- RhCu3 in Cmmm, No. 65: PET-OMat-S (machine-learned potential) conventional cell volume 100.2 Å³, number of atoms in the cell 8
- FeAlSn in I4mm, No. 107: GGA-PBEsol unit cell volume 91.37 Å³, number of atoms in the cell 6, volume per atom 15.23 Å³
- MnRu2Zn in P4/mmm, No. 123: r²SCAN unit cell volume (Z = 1) 53.12 Å³, volume per atom 13.28 Å³
- V6PdSi in Pm-3: r²SCAN volume of the conventional unit cell 106.1 Å³, number of formula units Z 1
- Zr4FeN2 in Cmcm, No. 63: r²SCAN unit-cell volume (Z = 4) 423.6 Å³
- CaPt2Si in P6222: r²SCAN conventional cell volume (12 atoms) 231.5 Å³
- Ta2NbGe6 in C222, No. 21: r²SCAN cell volume 289.2 Å³, number of formula units Z 2, volume per atom 16.07 Å³
- ScGaAs2O8 in P-4, No. 81: r²SCAN volume of the conventional unit cell 220.5 Å³, number of formula units Z 1
- Rb3AgO2 in R-3c, No. 167: GGA-PBE volume of the conventional unit cell (hexagonal axes) 943.9 Å³, number of atoms in the cell 36, volume per atom 26.22 Å³
- LuInAl2 in P4/mmm: r²SCAN unit cell volume (4 atoms) 79.16 Å³
- MgIn2TiS6 in R3, No. 146: PET-OMat-S (machine-learned potential) volume of the conventional unit cell (hexagonal axes) 635.0 Å³, number of formula units Z 3
- CoRuBe2 in Fm-3m, No. 225: r²SCAN volume of the unit cell 157.8 Å³, number of formula units Z 4
- In2Ga2AlAs5 in R3m: PET-MAD-S 1.6 (machine-learned potential) conventional cell volume (hexagonal axes) 752.1 Å³, number of formula units Z 3
- Ni7Sc2O10 in P-1, No. 2: r2SCAN+U cell volume V 189.0 Å³, number of atoms in the cell 19, volume per atom 9.950 Å³
- BiInTe in P21/m, No. 11: r2SCAN+rVV10 conventional cell volume 203.5 Å³, number of formula units Z 2, volume per atom 33.92 Å³
- C54 TiSi2: GGA-PBEsol unit cell volume 331.0 Å³, number of atoms in the cell 24
- Nb2Pd2GeSi in Pmc21, No. 26: GGA-PBEsol unit cell volume 182.3 Å³, number of formula units Z 2, volume per atom 15.19 Å³
- CdZn4Se4Te in R3m, No. 160: GGA-PBEsol volume of the unit cell (hexagonal axes) 734.1 Å³, number of formula units Z 3
- Sc(OH)2Br in P21/c: r2SCAN+rVV10 conventional cell volume 354.2 Å³, number of formula units Z 4
- LaPdSn2 in Cmcm, No. 63: PET-OMAD-S (machine-learned potential) unit cell volume 392.4 Å³, number of formula units Z 4
- HfZrCl8 in P2: PBE+D3(BJ) volume of the conventional unit cell 272.6 Å³, number of atoms in the cell 10
- YAlSe3 in R32, No. 155: MACE-MPA-0+D3(BJ) (machine-learned potential) volume of the unit cell (hexagonal axes) 720.7 Å³, number of atoms in the cell 30
- Sr2PtZn in R3m: PET-OMAD-S (machine-learned potential) unit cell volume (hexagonal axes, Z = 3) 383.5 Å³
- AgInTeS in I212121: GGA-PBEsol volume of the unit cell (Z = 4) 448.6 Å³, volume per atom 28.04 Å³
- In2PdNi in P4/mmm, No. 123: r²SCAN cell volume (4 atoms) 65.51 Å³, volume per atom 16.38 Å³
- Hf3TiC2N2 in P4mm, No. 99: r²SCAN unit cell volume 92.80 Å³, number of formula units Z 1
- Li5Cu9S9 in P3m1: GGA-PBEsol conventional cell volume 343.4 Å³, number of formula units Z 1, volume per atom 14.93 Å³
- Li2ScSbO in P4/mmm, No. 123: r²SCAN volume of the unit cell (5 atoms) 74.65 Å³
- NaSbSe2 in C2/c, No. 15: r2SCAN+rVV10 unit-cell volume (Z = 4) 422.7 Å³
- Ca2OSe in I-42d, No. 122: PET-OMat-S (machine-learned potential) volume of the conventional unit cell (16 atoms) 359.0 Å³
- NaTl-type LiCd in Fd-3m, No. 227: r²SCAN cell volume V 296.6 Å³, number of atoms in the cell 16
- Sc5C3N in P63mc, No. 186: PET-MAD-S 1.6 (machine-learned potential) conventional cell volume (Z = 2) 280.4 Å³